{"compound": "Cs2Li3GaO4", "space_group": "Ibam", "method": "GGA-PBE", "cell volume (Z = 4) [Å³]": 617.6}
{"compound": "AlSr2S3", "space_group": "P-1", "method": "r²SCAN", "cell volume V [Å³]": 661.4, "number of formula units Z": 4}